* PbSn [F-43m]: MS2 conventional cell volume 302.4 Å³, number of atoms in the cell 8, volume per atom 37.80 Å³